First-principles data

trigonal W2TeSe3 [P3m1]
functional: r2SCAN+rVV10
electron density of states mass: 1.9 m_e
effective density of conduction states at 300 K: 6.4e+19 per cm³
distance to the next conduction band: 0.49 eV
hole mass: 1.1 m_e
hole density of states mass: 1.1 m_e
effective density of valence states at 300 K: 2.7e+19 per cm³

rhombohedral MnZrO3 [R3c]
functional: r2SCAN+U
electron density of states mass: 10 m_e
effective density of conduction states at 300 K: 7.9e+20 per cm³
distance to the next conduction band of its spin: 0.02 eV
hole mass: 6.9 m_e
hole density of states mass: 17 m_e
effective density of valence states at 300 K: 1.8e+21 per cm³

triclinic Li4Ni5O10 [P-1]
functional: r2SCAN+U
electron density of states mass: 4.9 m_e
effective density of conduction states at 300 K: 2.7e+20 per cm³
distance to the next conduction band of its spin: 0.06 eV
hole mass: 7.8 m_e
hole density of states mass: 6.8 m_e
effective density of valence states at 300 K: 4.5e+20 per cm³

rhombohedral Na4Sm3BiSe8 [R-3m]
functional: r2SCAN+rVV10
electron density of states mass: 1.1 m_e
effective density of conduction states at 300 K: 2.8e+19 per cm³
distance to the next conduction band: 0.00 eV
hole mass: 1.1 m_e
hole density of states mass: 3.8 m_e
effective density of valence states at 300 K: 1.9e+20 per cm³

monoclinic CdSeCl [P2/m]
functional: r2SCAN+rVV10
electron density of states mass: 0.70 m_e
effective density of conduction states at 300 K: 1.5e+19 per cm³
distance to the next conduction band: 1.19 eV
hole mass: 0.69 m_e
hole density of states mass: 1.5 m_e
effective density of valence states at 300 K: 4.5e+19 per cm³

monoclinic C3H7N3O4S [P2_1/c]
functional: r2SCAN+rVV10
electron density of states mass: 3.7 m_e
effective density of conduction states at 300 K: 1.8e+20 per cm³
distance to the next conduction band: 0.00 eV
hole mass: 8.8 m_e
hole density of states mass: 9.5 m_e
effective density of valence states at 300 K: 7.4e+20 per cm³

monoclinic La(SeO3)2 [P2_1/c]
functional: r2SCAN
electron density of states mass: 11 m_e
effective density of conduction states at 300 K: 8.8e+20 per cm³
distance to the next conduction band of its spin: 0.00 eV
hole mass: 6.2 m_e
hole density of states mass: 7.2 m_e
effective density of valence states at 300 K: 4.8e+20 per cm³

monoclinic C8H18N4O3 [C2/c]
functional: r2SCAN+rVV10
electron density of states mass: 1.4 m_e
effective density of conduction states at 300 K: 4.3e+19 per cm³
distance to the next conduction band: 0.03 eV
hole mass: 2.7 m_e
hole density of states mass: 4.1 m_e
effective density of valence states at 300 K: 2.1e+20 per cm³

monoclinic Rb2HgAuI6 [C2/m]
functional: r2SCAN+rVV10
electron density of states mass: 3.3 m_e
effective density of conduction states at 300 K: 1.5e+20 per cm³
distance to the next conduction band of its spin: 0.77 eV
hole mass: 2.6 m_e
hole density of states mass: 2.6 m_e
effective density of valence states at 300 K: 1.1e+20 per cm³

monoclinic Ac2MnSnO6 [C2/m]
functional: r2SCAN+U
electron density of states mass: 0.39 m_e
effective density of conduction states at 300 K: 6e+18 per cm³
distance to the next conduction band of its spin: 0.72 eV
hole mass: 1.3 m_e
hole density of states mass: 2.7 m_e
effective density of valence states at 300 K: 1.1e+20 per cm³

ZnInMoO4 [Imma]
functional: r2SCAN+U
electron density of states mass: 0.31 m_e
effective density of conduction states at 300 K: 4.4e+18 per cm³
distance to the next conduction band of its spin: 1.85 eV
hole mass: 5.3 m_e
hole density of states mass: 7.4 m_e
effective density of valence states at 300 K: 5e+20 per cm³

24R-ZnS
functional: r2SCAN
electron density of states mass: 0.20 m_e
effective density of conduction states at 300 K: 2.2e+18 per cm³
distance to the next conduction band: 0.46 eV
hole mass: 1.1 m_e
hole density of states mass: 1.9 m_e
effective density of valence states at 300 K: 6.5e+19 per cm³
observed: ZnS (wurtzite, P63mc): hole mass = 0.6 m_e

triclinic SnVO(PO4) [P-1]
functional: r2SCAN+U
electron density of states mass: 11 m_e
effective density of conduction states at 300 K: 9e+20 per cm³
distance to the next conduction band of its spin: 1.16 eV
hole mass: 2.3 m_e
hole density of states mass: 7.3 m_e
effective density of valence states at 300 K: 5e+20 per cm³

monoclinic Pm2MgTiO6 [P2_1/c]
functional: r2SCAN
electron density of states mass: 3.1 m_e
effective density of conduction states at 300 K: 1.4e+20 per cm³
distance to the next conduction band: 0.00 eV
hole mass: 3.4 m_e
hole density of states mass: 4.7 m_e
effective density of valence states at 300 K: 2.6e+20 per cm³

LaVO2(IO3)4·H2O [P21]
functional: r2SCAN
electron density of states mass: 13 m_e
effective density of conduction states at 300 K: 1.1e+21 per cm³
distance to the next conduction band: 0.00 eV
hole mass: 15 m_e
hole density of states mass: 9.1 m_e
effective density of valence states at 300 K: 6.9e+20 per cm³

monoclinic ZnPdF5 [C2/c]
functional: r2SCAN
electron density of states mass: 3.0 m_e
effective density of conduction states at 300 K: 1.3e+20 per cm³
distance to the next conduction band of its spin: 0.05 eV
hole mass: 0.88 m_e
hole density of states mass: 6.1 m_e
effective density of valence states at 300 K: 3.8e+20 per cm³

triclinic AgFeBrCl3 [P1]
functional: r2SCAN+U+rVV10
electron density of states mass: 7.9 m_e
effective density of conduction states at 300 K: 5.6e+20 per cm³
distance to the next conduction band of its spin: 0.02 eV
hole mass: 5.5 m_e
hole density of states mass: 6.0 m_e
effective density of valence states at 300 K: 3.7e+20 per cm³

monoclinic Ra2VS4 [P2_1/m]
functional: r2SCAN+rVV10
electron density of states mass: 5.6 m_e
effective density of conduction states at 300 K: 3.4e+20 per cm³
distance to the next conduction band of its spin: 0.03 eV
hole mass: 20 m_e
hole density of states mass: 11 m_e
effective density of valence states at 300 K: 8.9e+20 per cm³

monoclinic K2NdP2S7 [P2_1/c]
functional: r2SCAN+rVV10
electron density of states mass: 2.0 m_e
effective density of conduction states at 300 K: 6.9e+19 per cm³
distance to the next conduction band: 0.00 eV
hole mass: 1.8 m_e
hole density of states mass: 3.1 m_e
effective density of valence states at 300 K: 1.4e+20 per cm³

orthorhombic Ba3ZrF10 [Cmcm]
functional: r2SCAN
electron density of states mass: 11 m_e
effective density of conduction states at 300 K: 9.6e+20 per cm³
distance to the next conduction band: 0.00 eV
hole mass: 14 m_e
hole density of states mass: 12 m_e
effective density of valence states at 300 K: 1.1e+21 per cm³

grossite (CaAl4O7)
functional: r2SCAN
electron density of states mass: 0.44 m_e
effective density of conduction states at 300 K: 7.2e+18 per cm³
distance to the next conduction band: 2.32 eV
hole mass: 2.1 m_e
hole density of states mass: 4.8 m_e
effective density of valence states at 300 K: 2.6e+20 per cm³

triclinic C32H24N6O2 [P-1]
functional: r2SCAN+rVV10
electron density of states mass: 5.2 m_e
effective density of conduction states at 300 K: 2.9e+20 per cm³
distance to the next conduction band: 0.00 eV
hole mass: 5.6 m_e
hole density of states mass: 6.3 m_e
effective density of valence states at 300 K: 4e+20 per cm³

hexagonal Ca4Ta2O9 [P6_3/m]
functional: r2SCAN
electron density of states mass: 2.1 m_e
effective density of conduction states at 300 K: 7.8e+19 per cm³
distance to the next conduction band: 0.00 eV
hole mass: 5.2 m_e
hole density of states mass: 10 m_e
effective density of valence states at 300 K: 8.2e+20 per cm³

tetragonal LiCuGa2S4 [I-4]
functional: r2SCAN
electron density of states mass: 0.26 m_e
effective density of conduction states at 300 K: 3.3e+18 per cm³
distance to the next conduction band: 0.68 eV
hole mass: 1.6 m_e
hole density of states mass: 2.1 m_e
effective density of valence states at 300 K: 7.6e+19 per cm³